monoclinic calcium lutetium oxide Ca$_{3}$Lu$_{4}$O$_{9}$ (C2/m) / DFT-r2SCAN / formation energy -3.6 eV per atom
rhombohedral yttrium zinc aluminum phosphide YZn$_{2}$Al$_{6}$P$_{8}$ (R-3m) / DFT-r2SCAN / formation energy -0.7 eV per atom
CsTl4I5 (P4/mmm) / r²SCAN+rVV10 / formation energy -0.9 eV per atom
Y3RuAs2 (P-3m1) / DFT-r2SCAN / formation energy -1.0 eV per atom